When MnScAlS2Se2 [P1] is calculated with r²SCAN, the electron effective mass is 1.43 m_0. When TaCeRa2O6 [C2/m] is calculated with r²SCAN+U, the electron effective mass is 0.74 m_0. When C7H5NS5 [P-1] is calculated with HISS, the electron effective mass is 1.56 m_0. When PuScS3 [Pnma] is calculated with r²SCAN, the electron effective mass is 11.00 m_0. When PuHgPbBr6 [P312] is calculated with r²SCAN+rVV10, the electron effective mass is 1.90 m_0. When BaSiCl6 [Fm-3m] is calculated with TASK, the electron effective mass is 0.60 m_0. When SrBaGe4O6 [Amm2] is calculated with rSCAN, the electron effective mass is 0.34 m_0. When LiZnF3 [R3c] is calculated with r²SCAN, the electron effective mass is 0.56 m_0. We ran r²SCAN on CaSr2Se3 [Cmcm] (strained +2.25% in shear between [001] and [010]) (remark: doubtful) and found that its electron effective mass is 0.55 m_0. We ran r²SCAN+rVV10 on K2Ge3Te5 [C2/m] and found that its electron effective mass is 0.29 m_0. We ran r²SCAN on Na4V2O7 [C2/m] and found that its electron effective mass is 5.70 m_0. We ran GGA-PBEsol on ScBiCa2S5 [Cmc21] (at a pressure of 6 GPa) (remark: doubtful) and found that its electron effective mass is 0.71 m_0. When TaAlPb2O6 [Pmm2] is calculated with MS-PBEl, the electron effective mass is 0.43 m_0. We ran r²SCAN on ErRbO2 [R-3m] and found that its electron effective mass is 0.57 m_0. When CdMg5S2Se2Te2 [P1] is calculated with r²SCAN, the electron effective mass is 0.22 m_0. When Cu3PSe3S [Cm] is calculated with r²SCAN, the electron effective mass is 0.42 m_0.